Calculated properties

At the DFT (r2SCAN) level, BaB4S7 (Pmn21, orthorhombic) shows a bulk modulus of 70 GPa.
At the DFT (r2SCAN) level, YFe3Ge2 (C2/m, monoclinic) shows an electrons per atom (filled shells, Y 4d) of 2.2, a band centre from the Fermi level (filled shells, Y 4d) of -2.49 eV, an electrons per atom (filled shells, Fe 3d) of 6.8, a band centre from the Fermi level (filled shells, Fe 3d) of -2.68 eV, an electrons per atom (filled shells, Ge 4s) of 1.4 and a band centre from the Fermi level (filled shells, Ge 4s) of -9.43 eV.
At the DFT (r2SCAN) level, La2Cu3AgGa4 (P-4m2, tetragonal) shows an interband ε2 (3 eV) of 7.5 and an interband ε2 (5 eV) of 8.3.
According to hybrid DFT (HSE06), substitutional Fe on the Ta site in a-Ta–O (28.6 at.% Ta and 71.4 at.% O) (mean over sites) (remark: this method missed its lab check; a learned potential made the glass) has a vertical level above valence band (charge -3 to -2) of 2.74 eV and a vertical level below conduction band (charge -3 to -2) of 2.15 eV.
According to hybrid DFT (HSE06), chromium tetraboride (CrB4) (Immm, orthorhombic) (remark: without LO-TO splitting) has a highest zone-center phonon of 1001 cm-1.
According to rMS-RPBEl, YLuH4 (P4/mmm, tetragonal) (1 + 1 superlattice) has a formation energy of -0.64 eV/atom.
At the r²SCAN+rVV10 level, Ni2SbTe2 (P63/mmc) shows an elastic constant (C11) of 140 GPa, an elastic constant (C12) of 73.9 GPa, an elastic constant (C13) of 30.7 GPa, an elastic constant (C33) of 44.8 GPa and an elastic constant (C44) of 21.2 GPa.
According to DFT (r2SCAN), the 119Sn Mössbauer spectrum of PdAu2Sn3 (R-3c) has an isomer shift against CaSnO3 or SnO2 (Sn) of 2.15 mm/s, a quadrupole splitting (Sn) of 0.45 mm/s, a field gradient Vzz (Sn) of -5.37 ×10²¹ V/m² and a field gradient's asymmetry (Sn) of 0.08.
At the DFT (r2SCAN) level, La3Ir2Zn4 (C2/m, monoclinic) shows a states at the Fermi level of 0.63 per eV per atom.
At the r²SCAN+U level, copper cobaltite (CuCo2O4) (I41/amd, tetragonal) (remark: One compound that might be among its lowest competing phases, Cu5Co19O32 (structure by analogy, space group R3m, with 56 atoms in its primitive cell), went uncalculated, so the energy above the hull may be too low) shows an energy above hull of 21 meV/atom.
At the HSE12s level, a neutral N vacancy (6-fold site) in LiSr2Fe2N3 (C2/c, monoclinic) (32-atom cell) shows a net spin moment of the cell of 0.996 μB and a largest spin moment on one atom of 3.047 μB.
According to r²SCAN+rVV10, Pm-3m PrMg(110) on Pnma GeSe(001) (remark: this method failed a lab check: work of separation) has a work of separation of 1.99 J/m².
According to HSE06+D3(BJ), RhO2F6 (P-1) (at 2 GPa) (remark: doubtful: the cell isn't fully relaxed) has a magnetic moment of 0.11 μB/atom.
According to r²SCAN+rVV10, Mn11As4Te5 (Cmme, orthorhombic) has a shear modulus of 20 GPa and a Young's modulus of 50 GPa.
According to r²SCAN on a learned potential's paths, O migration by the vacancy mechanism in ZrO2 (Pca21) (charge: -2, path: the easiest) has a migration barrier of 0.62 eV.
According to DFT (r2SCAN), Ba2BiO4 (C2, monoclinic) has an electronic permittivity of 7.20, an ionic permittivity of 19.5, a refractive index of 2.68, a birefringence of 0.779, a reflectance below the gap of 0.209 and an electronic polarisability of 20.8 Å³ per formula unit.
According to DFT (r2SCAN), substitutional Sb on the Sn site in ScAgSn (P63mc, hexagonal) (1 in 12) has a substitution energy of -0.03 eV.
According to DFT (r2SCAN), Zr5Nb2 (I4/mmm, tetragonal) has a resistivity times mean free path along worst axis of 17.6 ×10⁻¹⁶ Ω m².
At the DFT (r2SCAN) level, EuTl2 (P63/mmc, hexagonal) shows a nearest neighbours (Tl–Tl) of 3.04 Å and a nearest neighbours (Eu–Tl) of 3.35 Å.
At the DFT (r2SCAN) level, Fe6GeTe4Se4 (C222, orthorhombic) shows a volume of 25.7 Å³/atom.
At the DFT (r2SCAN) level, indium oxyfluoride (InOF) (Fddd, orthorhombic) shows an electron density of states mass of 0.27 m_e, an effective density of conduction states at 300 K of 3.4e+18 per cm³, a distance to the next conduction band of 4.56 eV, a hole mass of 1.0 m_e, a hole density of states mass of 1.2 m_e and an effective density of valence states at 300 K of 3.5e+19 per cm³.
According to DFT (r2SCAN), HfNbZn2 (P4/mmm, tetragonal) has a reflectance (450 nm) of 48 %, a reflectance (550 nm) of 46 %, a reflectance (633 nm) of 46 % and a reflectance (650 nm) of 47 %.
At the DFT (r2SCAN) level, ordered Hf0.5Ti0.5O2 (P1, triclinic) (remark: signs depend on the cell's orientation) shows a Pockels coefficient (r62) of -0.39 pm/V, a Pockels coefficient (r33) of -0.36 pm/V, a Pockels coefficient (r51) of -0.30 pm/V, a Pockels coefficient (r23) of 0.18 pm/V, a Pockels coefficient (r52) of -0.11 pm/V and a Pockels coefficient (r42) of -0.08 pm/V.
According to DFT (r2SCAN), SrAl2Ge2 (Pnma) has a field gradient Vzz (Sr) of -2.54 ×10²¹ V/m², a field gradient's asymmetry (Sr) of 0.63, a quadrupole coupling size (Sr) of 18.7 MHz and a highest NQR line (Sr) of 3.02 MHz.